Simulation summary

Calculations on tetragonal ScPd6Zn in P4/mmm, No. 123 with r²SCAN yield a convex hull distance ΔE_hull of 26 meV/atom, a cohesive energy of the solid of 4.36 eV atom⁻¹, an electronic density of states at the Fermi level N(EF) of 0.77 per eV per atom, a bare Sommerfeld coefficient of 14.48 mJ/(mol K²) and a mass density of 10.27 g/cm3.
Calculations on chalcopyrite CdSiSb2 with GGA-PBEsol yield a lowest zone-center optical phonon frequency (negative if imaginary) of 35.62 cm^-1, an αV/3 (300 K) of 4.694 10⁻⁶/K, a heat-capacity-weighted average of the mode Grüneisen parameters at 300 K of 0.556, a heat capacity Cp at 300 K of 93.64 J/(mol K) and an entropy at 298.15 K of 157.24 J/(mol K).
With PBEsol+DMFT, we obtain for TiS in P-6m2 (+2.25% shear strain between [1-100] and [0001]) a coefficient of the T-linear term in the electronic heat capacity of 0.846 mJ/(mol K²).
With PBEsol+DMFT, we obtain for orthorhombic Sc2Ru2Al in Immm, No. 71 (biaxially strained by -0.8% in the (001) plane) a coefficient of the T-linear term in the electronic heat capacity of 9.515 mJ/(mol K²).
Calculations on BaYCuO3 in Pbcm with PET-MAD, harmonic, on a structure that the potential relaxed and DFT didn't yield an upper edge divided by lower edge of the lowest-frequency gap in the phonon spectrum computed with a machine-learning force field (1 without a gap) of 1.16, an EZP (ML potential) of 49.0 meV/atom and a harmonic lattice entropy at 298 K from ML force field phonons of 168.6 J/(mol K).
Calculations on tetragonal TiNiPtZn in I-4m2, No. 119 with r²SCAN yield a convex hull distance ΔE_hull of 0.0 meV/atom, a cohesive energy of the solid of 4.80 eV atom⁻¹, an electronic density of states at the Fermi level N(EF) of 0.24 per eV per atom, a bare Sommerfeld coefficient of 2.28 mJ/(mol K²), a mass density of 11.27 g/cm3 and a ΔHf (incl. SOC) of -0.668 eV atom⁻¹.
With GGA-PBEsol, we obtain for half-Heusler TaPtGa a lowest zone-center optical phonon frequency (negative if imaginary) of 174.5 cm^-1, an αV/3 (300 K) of 5.937 10⁻⁶/K, a heat-capacity-weighted average of the mode Grüneisen parameters at 300 K of 1.585, a heat capacity Cp at 300 K of 71.61 J/(mol K), an entropy at 298.15 K of 101.19 J/(mol K) and a birefringence Δn (ne − no) of 0.000.
Calculations on monoclinic Cs5Rb2Au5 in C2/m, No. 12 with r²SCAN yield a convex hull distance ΔE_hull of 51 meV/atom, a cohesive energy of the solid of 2.10 eV atom⁻¹, an electronic density of states at the Fermi level N(EF) of 0.63 per eV per atom, a bare Sommerfeld coefficient of 17.9 mJ/(mol K²), a mass density of 5.12 g/cm3 and a ΔHf (incl. SOC) of -0.218 eV atom⁻¹.
With r²SCAN, we obtain for orthorhombic ZrGa3Al2 in Cmmm, No. 65 a convex hull distance ΔE_hull of 131 meV/atom, a cohesive energy of the solid of 3.81 eV atom⁻¹, an electronic density of states at the Fermi level N(EF) of 0.41 per eV per atom, a bare Sommerfeld coefficient of 5.76 mJ/(mol K²) and a mass density of 5.80 g/cm3.
Calculations on triclinic MgMoO4 (magnesium molybdate) in P-1, No. 2 with r²SCAN, quasi-harmonic to first order, at constant pressure, with the electrons' part, if any yield a CP (r²SCAN, T = 300 K) of 109.8 J/(mol K). In the lab, MgMoO4 (C2/m) shows a heat capacity of 26.57 cal/(mol K) (298 K).
Calculations on MoGa in P4/nmm with r²SCAN yield a convex hull distance ΔE_hull of 104 meV/atom, a cohesive energy of the solid of 4.32 eV atom⁻¹, an electronic density of states at the Fermi level N(EF) of 0.50 per eV per atom, a bare Sommerfeld coefficient of 2.34 mJ/(mol K²) and a mass density of 9.03 g/cm3.
With r²SCAN, we obtain for tetragonal Ir2WAl in P4/mmm, No. 123 a convex hull distance ΔE_hull of 5 meV/atom, a cohesive energy of the solid of 7.12 eV atom⁻¹, an electronic density of states at the Fermi level N(EF) of 0.21 per eV per atom, a bare Sommerfeld coefficient of 1.96 mJ/(mol K²), a mass density of 17.48 g/cm3 and a ΔHf (incl. SOC) of -0.641 eV atom⁻¹.
Calculations on orthorhombic MoFe2Pt5 in Pbam, No. 55 with r²SCAN yield a convex hull distance ΔE_hull of 68 meV/atom, a cohesive energy of the solid of 5.70 eV atom⁻¹, an electronic density of states at the Fermi level N(EF) of 0.63 per eV per atom, a bare Sommerfeld coefficient of 11.92 mJ/(mol K²), a mass density of 16.77 g/cm3 and a ΔHf (incl. SOC) of -0.264 eV atom⁻¹.
Calculations on monoclinic BaSrNi in P21/m, No. 11 with r²SCAN+rVV10 yield a convex hull distance ΔE_hull of 73 meV/atom, a cohesive energy of the solid of 2.98 eV atom⁻¹, an electronic density of states at the Fermi level N(EF) of 0.67 per eV per atom, a bare Sommerfeld coefficient of 4.71 mJ/(mol K²) and a mass density of 3.78 g/cm3.
Calculations on TiAgZn6 in Amm2 with r²SCAN yield a convex hull distance ΔE_hull of 45 meV/atom, a cohesive energy of the solid of 2.14 eV atom⁻¹, an electronic density of states at the Fermi level N(EF) of 0.36 per eV per atom, a bare Sommerfeld coefficient of 6.80 mJ/(mol K²) and a mass density of 7.65 g/cm3.
Calculations on rhombohedral RhPd2AgIn4 in R-3m, No. 166 with r²SCAN yield a convex hull distance ΔE_hull of 84 meV/atom, a cohesive energy of the solid of 3.66 eV atom⁻¹, an electronic density of states at the Fermi level N(EF) of 0.42 per eV per atom, a bare Sommerfeld coefficient of 7.84 mJ/(mol K²) and a mass density of 10.34 g/cm3.
With r²SCAN+rVV10, we obtain for Sr2U3S8 in C2/m a convex hull distance ΔE_hull of 98 meV/atom, a cohesive energy of the solid of 5.53 eV atom⁻¹, an electronic density of states at the Fermi level N(EF) of 0.30 per eV per atom, a bare Sommerfeld coefficient of 9.2 mJ/(mol K²), a mass density of 5.07 g/cm3 and a ΔHf (incl. SOC) of -1.960 eV atom⁻¹.
Calculations on tetragonal Ba3In2O5Te in P4/mmm, No. 123 with a learned potential, harmonic, on a structure that the potential relaxed and DFT didn't yield an upper edge divided by lower edge of the lowest-frequency gap in the phonon spectrum computed with a machine-learning force field (1 without a gap) of 1.11, an EZP (ML potential) of 41.9 meV/atom and a harmonic lattice entropy at 298 K from ML force field phonons of 348 J/(mol K).
With PBEsol+DMFT, we obtain for orthorhombic LaNi4Co in Cmmm, No. 65 a coefficient of the T-linear term in the electronic heat capacity of 63.30 mJ/(mol K²).
With r²SCAN, we obtain for Ta2CuAu in Pmm2 a convex hull distance ΔE_hull of 78 meV/atom, a cohesive energy of the solid of 5.84 eV atom⁻¹, an electronic density of states at the Fermi level N(EF) of 0.45 per eV per atom, a bare Sommerfeld coefficient of 4.28 mJ/(mol K²), a mass density of 15.87 g/cm3 and a ΔHf (incl. SOC) of -0.052 eV atom⁻¹.
Calculations on tetragonal Cr3Rh4Ge in I4/mmm, No. 139 with r²SCAN yield a cohesive energy of the solid of 4.81 eV atom⁻¹, an electronic density of states at the Fermi level N(EF) of 0.72 per eV per atom, a bare Sommerfeld coefficient of 13.52 mJ/(mol K²) and a mass density of 9.74 g/cm3.
Calculations on tetragonal Mo5Ge3 in I4/mcm, No. 140 with PBEsol+DMFT yield a coefficient of the T-linear term in the electronic heat capacity of 12.680 mJ/(mol K²).
Calculations on tetragonal BaTiRhP2 in I-4m2, No. 119 with r²SCAN yield a convex hull distance ΔE_hull of 20 meV/atom, a cohesive energy of the solid of 5.02 eV atom⁻¹, an electronic density of states at the Fermi level N(EF) of 0.40 per eV per atom, a bare Sommerfeld coefficient of 4.65 mJ/(mol K²) and a mass density of 5.58 g/cm3.
With r²SCAN, we obtain for Nb4AgGaC2 in P-6m2 a convex hull distance ΔE_hull of 106 meV/atom, a cohesive energy of the solid of 6.27 eV atom⁻¹, an electronic density of states at the Fermi level N(EF) of 0.46 per eV per atom, a bare Sommerfeld coefficient of 8.64 mJ/(mol K²) and a mass density of 8.02 g/cm3.
With r²SCAN, we obtain for tetragonal TlCuBr2F in P4/mmm, No. 123 a convex hull distance ΔE_hull of 60 meV/atom, a cohesive energy of the solid of 2.92 eV atom⁻¹, an electronic density of states at the Fermi level N(EF) of 0.26 per eV per atom, a bare Sommerfeld coefficient of 3.05 mJ/(mol K²), a mass density of 6.70 g/cm3 and a ΔHf (incl. SOC) of -0.981 eV atom⁻¹.
Calculations on HfFe4Al8 in I4/mmm with r²SCAN yield a convex hull distance ΔE_hull of 0.0 meV/atom, a cohesive energy of the solid of 4.49 eV atom⁻¹, an electronic density of states at the Fermi level N(EF) of 0.41 per eV per atom, a bare Sommerfeld coefficient of 12.6 mJ/(mol K²), a mass density of 5.64 g/cm3 and a ΔHf (incl. SOC) of -0.354 eV atom⁻¹.
Calculations on rhombohedral MnIn2TiO6 in R3, No. 146 with r²SCAN+U yield a heat capacity at constant volume (50 K) of 27 J/(mol K), a heat capacity at constant volume (100 K) of 78 J/(mol K), a heat capacity at constant volume (200 K) of 157 J/(mol K), a heat capacity at constant volume (298 K) of 196 J/(mol K), a heat capacity at constant volume (600 K) of 234 J/(mol K) and a heat capacity at constant volume (1000 K) of 243 J/(mol K).
Calculations on hexagonal Mg14NiBi in P-6m2, No. 187 with r²SCAN yield a convex hull distance ΔE_hull of 88 meV/atom, a cohesive energy of the solid of 1.92 eV atom⁻¹, an electronic density of states at the Fermi level N(EF) of 0.41 per eV per atom, a bare Sommerfeld coefficient of 15.4 mJ/(mol K²), a mass density of 2.92 g/cm3 and a ΔHf (incl. SOC) of 0.020 eV atom⁻¹.
With r²SCAN, we obtain for Co78Hf14Nb8 amorphous alloy (remark: a learned potential made the glass) a S_vib(300 K) of 3.94 k_B per atom and a zero-point energy of 32.5 meV/atom.
Calculations on monoclinic Ta2MoS6 in Cm, No. 8 with r²SCAN+rVV10 yield a convex hull distance ΔE_hull of 15 meV/atom, a cohesive energy of the solid of 5.69 eV atom⁻¹, an electronic density of states at the Fermi level N(EF) of 0.42 per eV per atom, a bare Sommerfeld coefficient of 9.00 mJ/(mol K²), a mass density of 6.32 g/cm3 and a ΔHf (incl. SOC) of -1.119 eV atom⁻¹.
With r²SCAN+rVV10, we obtain for orthorhombic Sr3Bi2O in Pbam, No. 55 a convex hull distance ΔE_hull of 74 meV/atom, a cohesive energy of the solid of 3.93 eV atom⁻¹, an electronic density of states at the Fermi level N(EF) of 0.05 per eV per atom, a bare Sommerfeld coefficient of 0.72 mJ/(mol K²), a mass density of 6.35 g/cm3 and a ΔHf (incl. SOC) of -1.621 eV atom⁻¹.
Calculations on BaMg2LaFe in P4/mmm (+2% biaxial strain in the (001) plane) with PBEsol+DMFT yield a coefficient of the T-linear term in the electronic heat capacity of 13.555 mJ/(mol K²).